Simulation summary

We ran r²SCAN with HSE06 band edges on a carbon substitutional on oxygen in Rb2Cd(SeO3)2 (R-3m, rhombohedral) (in the growth limit that most favours this defect) (remark: further charges may be stable) and found that its formation energy with Fermi level at valence band top (charge 0) is 1.89 eV. We ran r²SCAN with HSE06 band edges on the sulfur vacancy in CaAg2SiS4 (I222, orthorhombic) (in the growth limit that most favours this defect) (remark: further charges may be stable; The perfect crystal gains by a distortion that a defect or a carrier set off in another calculation, so it is probably unstable at 0 K, and these numbers are for the undistorted form) and found that its formation energy with Fermi level at valence band top (charge +1) is 2.42 eV and its formation energy with Fermi level at valence band top (charge 0) is 1.46 eV.